Q: What does r2SCAN give for the (100) face of HfPdGa2 (space group Pnma, no. 62) (slab thickness = 16.3 Å)?
A: The mean distance to the nearest neighbour is 2.591 Å, the distance between the film's outermost nuclei is 15.44 Å and the shortest distance between two atoms is 2.435 Å.